| crystal | space group | case | functional | remark | result |
|---|---|---|---|---|---|
| rippite (KNbSi$_2$O$_7$) | - | - | r2SCAN meta-GGA | - | largest linear electro-optic coefficient 10.9 pm/V; (n³r)_max 57.3 pm/V; maximum electro-optic figure of merit n³r/ε (ε along the field) 8.22 pm/V |
| TiVRhIn | F$\bar{4}$3m | - | HSE06 hybrid DFT | - | calculated bandgap 0.6 eV |
| Th2AuSi3 | P-6m2 | - | r2SCAN meta-GGA | - | average Th Bader charge 1.76 e; average Au Bader charge -1.63 e; average Si Bader charge -0.63 e |
| TlCrVI$_6$ | P312 | (11$\bar{2}$0) facet, thickness t = 14.2 Å | HISS | - | CBM depth below vacuum 4.8 eV |
| amorphous 59In$_2$O$_3$–29.1GeO$_2$–12Al$_2$O$_3$ (mol%) | - | - | r2SCAN+rVV10 | a learned potential made the glass | gravimetric density 6.013 g/cm^3; elastic modulus (E) 106.694 GPa; average number of nearest neighbors per cation 5.233; average distance between bonded atoms 2.057 angstrom; formation energy E$_f$ -1.973 eV per atom |
| TiVW4N6 | Pm | O substituting for N (site 4 of 6), 1 in 12 | r2SCAN meta-GGA | - | substitution energy E$_{sub}$ -0.1 eV |
| Sc$_3$SnB | Pm$\bar{3}$m | - | r2SCAN meta-GGA | - | phonon energy at which the cumulative resistivity at 77 K reaches 50% of its total 20 meV |
| K3NpCl6 | R-3 | - | r2SCAN+rVV10 | - | electron density-of-states effective mass 21 m_0; conduction band effective density of states N$_c$ at room temperature 2.5e+21 cm^-3; ΔE to next CB (same spin) 0.12 eV; energy of the opposite-spin conduction band minimum above the CBM 0.77 eV; density of states effective mass of holes 11 m_0; effective valence band density of states (300 K) 8.9e+20 cm^-3 |
| Ca2AgCoF8 | Cmmm | - | r2SCAN+U | - | shear modulus μ 23.8 GPa; elastic modulus (E) 64.2 GPa; lateral contraction ratio ν 0.35; volumetric mass density 3.81 g/cm^3; bulk modulus B 69.1 GPa; universal anisotropy 3.5 |
| Ti$_2$RuCu | Fm$\bar{3}$m | - | r2SCAN meta-GGA | - | formation energy from the elements -0.4 eV per atom |
| Mg14ZrSn | Amm2 | - | r2SCAN meta-GGA | - | Re ε$_r$ at 633 nm wavelength -23; imaginary part of the dielectric function at 633 nm 20 |
| C6H13Cl2NO5 | P21 | - | r2SCAN+rVV10 shifted to the HSE06 gap | - | index of refraction at 589 nm for light polarized perpendicular to the ab-plane 1.59; refractive index at 589 nm for light polarized along b 1.63; refractive index along the a axis at 589 nm 1.65 |
| tetragonal Ga$_2$AsP (001) [zincblende (100)] on a zinc-blende BeTe (100) substrate, coincidence cell 2 | - | - | r2SCAN+rVV10 | not checked against measurements | valence-band offset (Ga$_2$AsP minus BeTe) -0.30 eV; conduction-band offset (Ga$_2$AsP minus BeTe) -0.94 eV |
| Y$_3$Fe$_4$GaO$_{12}$ | I$\bar{4}$2d | - | r2SCAN+U | - | ΔE$_{hull}$ 0.0 meV per atom; volumetric mass density 5.27 g/cm^3 |
| MgTi2V | P4/mmm | - | r2SCAN meta-GGA | - | average interband dielectric loss factor ε″ over the 800–2500 nm band 40 |
| BaBi$_2$O$_4$ | R$\bar{3}$m | 2D form, thickness 1 layer | r2SCAN+D3(BJ) | - | CBM depth below vacuum 1.5 eV |
| Y$_4$ZnIn$_3$ | P4/mmm | - | r2SCAN meta-GGA | - | intensity reflection coefficient at 450 nm 60 %; intensity reflection coefficient at 550 nm 57 %; intensity reflection coefficient at 633 nm 58 %; intensity reflection coefficient at 650 nm 58 % |
| Ba$_3$RhAg$_2$ | Pnma | - | r2SCAN meta-GGA | - | ρλ product along the least favorable axis 46.7 ×10⁻¹⁶ Ω m² |
| YPt$_5$Pd$_2$ | Pbam | Cu incorporated on the Pd sublattice, 1 in every 8 substituted | r2SCAN+SOC | doubtful: it includes the strain energy of another functional's geometry | substitution energy E$_{sub}$ 0.1 eV |
| 1L-BN/1L-BiOI | - | - | r2SCAN+rVV10 with HSE06 band edges | - | conduction-band offset (BN minus BiOI) 3.72 eV |
| CaLaIr$_4$ | F$\bar{4}$3m | - | r2SCAN meta-GGA | - | C$_{abs}$/V of a small sphere in water (400–700 nm) 14 μm²/μm³; C$_{abs}$/V of a small sphere in water (700–1350 nm) 2.4 μm²/μm³ |
| Cs$_3$Te$_{22}$ | I4/m | - | r2SCAN+rVV10 | - | mean atomic volume 37 Å^3/atom |
| TaMoFe | P4/nmm | - | r2SCAN meta-GGA | - | V$_{zz}$(Ta) 2.67 ×10²¹ V/m²; (V$_{xx}$ − V$_{yy}$)/V$_{zz}$ at the Ta site 0.00; magnitude of the Ta quadrupole coupling constant 205 MHz; max. NQR freq. (Ta) 43.9 MHz; V$_{zz}$(Mo) 0.60 ×10²¹ V/m²; (V$_{xx}$ − V$_{yy}$)/V$_{zz}$ at the Mo site 0.00 |
| La$_4$PtAsS$_2$ | P2/m | - | r2SCAN+rVV10 | - | reflectance dip wavelength 620 nm; reflectance at the local minimum of the reflection spectrum 19 % |